Computed values

According to r2SCAN+U, dicalcium ferrite in Pbam has a cell volume V of 214.4 Å³, a number of formula units Z of 2 and a volume per atom of 11.91 Å³.

According to r2SCAN, Ce2Al2Sn in Cmcm has a unit cell volume (Z = 4) of 542.8 Å³.

At the MACE-MPA-0+D3(BJ) (machine-learned potential) level, 2H-WSe2 in P63/mmc shows a volume of the conventional unit cell of 123.6 Å³ and a number of atoms in the cell of 6.

At the r2SCAN+rVV10 level, K2Tl3GaBr6 in C2/m shows a conventional cell volume of 830.4 Å³, a number of formula units Z of 2 and a volume per atom of 34.60 Å³.